Crystal & Symmetry & Functional & Enthalpy of formation [eV atom⁻¹] & measured \\
\hline
B20 rhodium silicide & - & DFT (r2SCAN) & -0.81 & formation enthalpy = -122.17 kJ/mol, or -0.63312 eV/atom \\
Rb2Zn3PuF12 & R-3m & DFT (r2SCAN) & -3.03 & - \\
tetragonal MnReRh$_4$Al$_6$ & I4/mmm, tetragonal & DFT-PBEsol & -0.77 & - \\
CsHgAl2Cl8 & R-3, no. 148 & r²SCAN+rVV10 & -1.73 & - \\
monoclinic ScMo$_2$O$_6$ & P2$_1$, monoclinic & r²SCAN+U & -2.53 & - \\
tetragonal Ti$_3$InAl$_2$ & P4/mmm, tetragonal & DFT (r2SCAN) & -0.38 & - \\
cubic SrMoSe$_3$ & Pm$\bar{3}$m, cubic & rMS-RPBEl & -0.62 & - \\
CsLaZnTe3 & Cmcm & r²SCAN+rVV10 & -1.35 & - \\
Mn2Cu3Sb4 & P63/mmc & DFT (r2SCAN) & -0.01 & - \\
triclinic Tl$_4$Nb$_2$S$_{11}$ & P$\bar{1}$, triclinic & r²SCAN, corrected for spin-orbit coupling & -0.63 & - \\
LiPtRhO4 & Imma & DFT (r2SCAN) & -1.14 & - \\
tetragonal La$_2$Pd$_9$Ag & P4/mmm, tetragonal & DFT (r2SCAN) & -0.53 & - \\